First-principles data

An As dopant on a S site (next to 1 Hf and 2 Zr) in a sheet of HfZrTaS₆ (1 of 18 replaced) was studied in BEEF-vdW, where its substitution energy equals 2.03 eV.
C2H5ClCuO4 in P21/c was studied in r2SCAN+rVV10, where its energy of formation equals -0.85 eV/atom.
Within r²SCAN, ZrPd2Au in I4/mmm is found to have a mean Bader charge (Zr) of 1.81 e, a mean Bader charge (Pd) of -0.52 e and a mean Bader charge (Au) of -0.77 e.
Within MACE-MPA-0 (machine-learned potential), Co₂PtAl₃ in Cmmm, No. 65 (remark: doubtful: it relaxed to a cell whose proportions differ from the given one's by over 8%) is found to have an energy of formation of -0.70 eV/atom.
Na3BaNiBi5 in P21/m (no spin) was studied in r2SCAN+rVV10, where its density equals 7.60 g/cm³, its cohesive energy equals 2.75 eV/atom and its states at Fermi level equals 0.404 per eV per atom.
Within PBEsol+DMFT, HfPdGe in P6₃mc, No. 186 is found to have a largest lasting moment of a d shell in the paramagnet of 0.015 μB, a largest instantaneous moment of a d shell of 0.812 μB and a mass enhancement of the quasiparticles of 1.009.
amorphous zirconia covered by CrY was studied in r²SCAN (remark: a learned potential made the glass), where its work function of the parted electrode equals 3.08 eV and its unrelaxed work of separation equals 4.20 J/m².
BaAuSb in P6̄m2, No. 187 was studied in r2SCAN+rVV10, where its mean interband ε2 from 800 to 2500 nm equals 7.4.